Simulation summary

We ran r2SCAN on Ta3Mn3N (space group I41md) and found that its field gradient Vzz (N) is -0.26 ×10²¹ V/m², its field gradient's asymmetry (N) is 0.66, its quadrupole coupling size (N) is 0.130 MHz and its highest NQR line (N) is 0.119 MHz.
We ran r2SCAN on Zr2Ti2Mo (space group R-3m) and found that its net magnetic moment is 0.0 μB per atom.
We ran r2SCAN on Y19Hf2N23 (space group P4/mmm, tetragonal) and found that its formation energy is -1.9 eV per atom.
When KSb4F13 (space group I-4, tetragonal) is calculated with r2SCAN (remark: signs depend on the cell's orientation), the second-harmonic coefficient (d31) is 0.22 pm/V and the second-harmonic coefficient (d14) is 0.14 pm/V.
When Pb2LaF11 (space group Ibam, orthorhombic) is calculated with r2SCAN, the volume is 16 Å³ per atom.
When La2CuZrO6 (space group P21/m, monoclinic) is calculated with r2SCAN, the mean electron effective mass is 2.30 electron masses.
We ran r2SCAN on Cr3GeC (space group Cmcm, orthorhombic) and found that its formation energy is 0.0 eV per atom.
We ran r2SCAN on NiInTiS3 (space group P21/m, monoclinic) and found that its field gradient Vzz (Ni) is -3.80 ×10²¹ V/m², its field gradient's asymmetry (Ni) is 0.79, its quadrupole coupling size (Ni) is 14.9 MHz, its highest NQR line (Ni) is 8.18 MHz, its field gradient Vzz (In) is 3.35 ×10²¹ V/m² and its field gradient's asymmetry (In) is 0.69.
We ran r2SCAN on ScZr3Fe8 (space group R3m, rhombohedral) and found that its bulk modulus is 133 GPa.
We ran r2SCAN on Zr6AuSn2 (space group P-62m) (remark: metallic, and in good metals electrons carry most of the heat) and found that its bulk over shear modulus is 2.13, its longitudinal sound speed is 4.85 km/s, its transverse sound speed is 2.61 km/s, its mean sound speed is 2.91 km/s, its Debye temperature is 307 K and its minimum lattice thermal conductivity is 0.70 W/(m K).
When HgWCl4 (space group P-1, triclinic) is calculated with HSE06, the theoretical band gap is 2.2 eV.
When La6Si7Br3 (space group Pmmn, orthorhombic) is calculated with r2SCAN, the mean Bader charge (La) is 1.50 e, the mean Bader charge (Si) is -0.95 e and the mean Bader charge (Br) is -0.78 e.
We ran r2SCAN on MgTi4GeN4 (space group P63/mmc, hexagonal) and found that its shear modulus is 141 GPa and its Young's modulus is 347 GPa.
We ran r2SCAN+rVV10 on Rb2PbCdCl6 (space group Fm-3m) and found that its mean electron effective mass is 0.35 electron masses.
We ran r2SCAN+U on O3-potassium chromite and found that its net magnetic moment is 0.0 μB per atom.
When electrons in AuP (space group Imma) is calculated with HSE06 + SOC, the highest power factor over relaxation time (300 K) is 5.5 ×10¹⁰ W/(m K² s), the highest power factor over relaxation time (600 K) is 24 ×10¹⁰ W/(m K² s) and the highest power factor over relaxation time (900 K) is 54 ×10¹⁰ W/(m K² s).
We ran r2SCAN on rhombohedral BTO (space group R3m, rhombohedral) (under uniaxial strain of -1.6% in the [1-100] direction) and found that its lowest optical phonon at the zone centre (negative if imaginary) is 131.6 cm⁻¹.
When Cs2Cu3HfF12 (space group R-3m, rhombohedral) is calculated with r2SCAN, the shear modulus is 19.5 GPa, the Young's modulus is 50.3 GPa, the Poisson ratio is 0.29, the density is 4.75 g/cm³, the hydrostatic bulk modulus is 38.5 GPa and the universal anisotropy index is 0.46.
When RaInP (space group Pnma, orthorhombic) is calculated with r2SCAN+rVV10, the electrons per atom (filled shells, In 5s) is 1.2, the band centre from the Fermi level (filled shells, In 5s) is -6.29 eV, the electrons per atom (filled shells, In 5p) is 2.1, the electrons per atom (filled shells, P 3p) is 4.4 and the band centre from the Fermi level (filled shells, P 3p) is -2.53 eV.
When NbFe3Ni12 (space group P4/mmm) is calculated with r2SCAN, the theoretical band gap is 0.0 eV.
We ran r2SCAN on LaSbO3 (space group R3m, rhombohedral) and found that its bulk over shear modulus is 3.49, its longitudinal sound speed is 3.72 km/s, its transverse sound speed is 1.69 km/s, its mean sound speed is 1.91 km/s, its Debye temperature is 207 K and its minimum lattice thermal conductivity is 0.52 W/(m K).
When Sb on Te's site in Be2TeSe (space group Pna21) is calculated with the study of a defect in HSE06 (with r2SCAN+rVV10's lattice and size correction), the defect's donor level by HSE06, below the conduction-band bottom is 3.17 eV, the defect's acceptor level by HSE06, above the valence-band top is 0.77 eV, the defect's deepest level by HSE06, from the nearer band edge is 0.77 eV, the peak of the defect's emission, by HSE06 is 2.31 eV and the defect's classical barrier to capture, by HSE06 is 3.81 eV.
We ran r2SCAN on Cd on Ga's site next to Cd on Ga's site in wurtzite GaN (space group P63mc) and found that its transition level above valence band (+1/0) is -0.13 eV, its transition level above valence band (0/-1) is 0.26 eV and its transition level above valence band (-1/-2) is 0.98 eV.
We ran r2SCAN+rVV10 on Y6WBi2 (space group P-62m, hexagonal) and found that its states at the Fermi level per eV per atom of its element (Y 4d) is 0.55, its states at the Fermi level per eV per atom of its element (W 5d) is 0.23, its states at the Fermi level per eV per atom of its element (Bi 6s) is 0.009 and its states at the Fermi level per eV per atom of its element (Bi 6p) is 0.083.